Computed values

monoclinic Al10Si2O19 (No. 6) was studied in r2SCAN, where its volume of the unit cell equals 346.6 Å³ and its number of formula units Z equals 1. hexagonal TaTiN2 (No. 187) was studied in PBEsol, where its volume of the unit cell (Z = 1) equals 40.42 Å³. rhombohedral ordered Na0.25Li0.75I (No. 166) was studied in r2SCAN+rVV10, where its volume of the unit cell (hexagonal axes) equals 673.2 Å³ and its number of atoms in the cell equals 24. Within r2SCAN, Ba2GaO3 (P21) is found to have a volume of the unit cell (24 atoms) of 481.0 Å³. Within r2SCAN, orthorhombic LaInGaSn (No. 47) is found to have a volume of the unit cell (4 atoms) of 102.4 Å³. Within r2SCAN, trigonal La2GdO3 (No. 164) is found to have a volume of the unit cell of 97.26 Å³ and a number of formula units Z of 1. monoclinic BeCdZn2TeSe3 (No. 6) was studied in PBEsol, where its volume of the unit cell equals 377.2 Å³ and its number of formula units Z equals 2. tetragonal CrRu8 (No. 139) was studied in GFN1-xTB (tight binding), where its volume of the unit cell equals 247.1 Å³ and its number of formula units Z equals 2.